Within DFT-r2SCAN, a neutral O vacancy in CaGeO3 perovskite [Pnma] (O-rich) is found to have a defect formation energy of 4.93 eV.
A neutral O interstitial in Sn2GeSiO8 [Imm2] (36-atom cell, from the pure elements) was studied in DFT-PBEsol, where its defect formation energy equals 2.02 eV.
A neutral vacant titanium site in AlMn2Ti [P4/mmm] (32-atom simulation cell, with respect to the elemental phases) was studied in r2SCAN+rVV10 (remark: doubtful: it includes the strain energy of another functional's geometry), where its defect formation energy equals 2.87 eV.
Within PET-MAD-S 1.6 (machine-learned potential), a neutral vacant tungsten site (next to 4 S and 2 Te) in a sheet of W2NbS5Te (27-atom simulation cell, with respect to the elemental phases) is found to have a defect formation energy of 4.21 eV.
Within DFT-r2SCAN, a neutral Mo-on-Zr antisite in Zr2Mo3Si4 [P21/c] (36-atom cell, from the pure elements) is found to have a defect formation energy of 2.47 eV.
A neutral vacant iron site in FeSi [Pm-3m] (Fe-rich conditions) was studied in DFT-r2SCAN, where its defect formation energy equals 0.53 eV.
Within BEEF-vdW, a neutral Sc vacancy (13-fold site) in Sc3Ge2 [R-3] (30-atom cell, Sc-rich) (remark: doubtful: it includes the strain energy of another functional's geometry) is found to have a defect formation energy of 2.38 eV.
Neutral hydrogen in an interstitial position in Zn5AgSc4 [P4/mmm] (40-atom simulation cell, with respect to the elemental phases) was studied in DFT-PBEsol, where its defect formation energy equals -0.32 eV.
Within SevenNet-l3i5 (machine-learned potential), a neutral rhodium-on-indium antisite defect (site 2 of 4) in In7Rh4Y3 [P-1] (28-atom simulation cell, with respect to the elemental phases) is found to have a defect formation energy of -0.01 eV.
Within optB86b-vdW, a neutral vacant arsenic site (4-fold site) in ZnNi4Y2As3 [P-4m2] (30-atom simulation cell, with respect to the elemental phases) (remark: doubtful: it includes the strain energy of another functional's geometry) is found to have a defect formation energy of 3.00 eV.
A neutral gold-on-indium antisite defect in InAu [P21/m] (24-atom cell, Au-rich growth conditions) was studied in DFT-HSE06 (remark: doubtful: it includes the strain energy of another functional's geometry), where its defect formation energy equals 0.39 eV.
Within DFT-r2SCAN, a neutral Rh-on-Zr antisite in MgZrRhZn [F-43m] (32-atom cell, from the pure elements) is found to have a defect formation energy of 0.69 eV.